Simulation summary

compound & symmetry & method & remark & result \\
\hline
InGaPSb & R3m & OFR2 & - & formation energy -0.14 eV per atom \\
Mn4GeS8 & R-3m & r2SCAN meta-GGA & - & volume 19.1 Å³ per atom \\
platinum ditelluride & P63mc & r²SCAN+rVV10 & metallic, and in good metals electrons carry most of the heat & bulk over shear modulus 2.07; longitudinal sound speed 2.88 km/s; transverse sound speed 1.56 km/s; mean sound speed 1.74 km/s; Debye temperature 174 K; minimum lattice thermal conductivity 0.38 W/(m K) \\
TlAgV2O6 & C2/c & r2SCAN meta-GGA & - & electron mass (at 8° from [101]) 7.4 m_e; electron mass (at 26° from [10−1]) 11 m_e; electron mass (along b) 20 m_e \\